1. Cd3HgSeTe3 (Pmm2): DFT (r2SCAN) frequency of the lowest Γ-point optical mode (negative values denote imaginary frequencies) 22.60 cm⁻¹, average κ_L at 300 K 1.546 W/m·K, directionally averaged lattice thermal conductivity at 300 K without isotope scattering 1.554 W/m·K
2. Na3MgMn2O6 (P1): r²SCAN+U energy above the hull (EAH) 0.0 meV/atom, density 4.02 g/cm³
3. trigonal nickel ditelluride (0001) grown on cubic boron arsenide (110): r²SCAN+rVV10 (remark: this method failed a lab check: work of separation) work of separation 0.59 J/m2
4. MgCdTe2 (Pmn2_1): DFT (r2SCAN) Fröhlich coupling constant α_h 0.97, electron polaron coupling constant α 0.48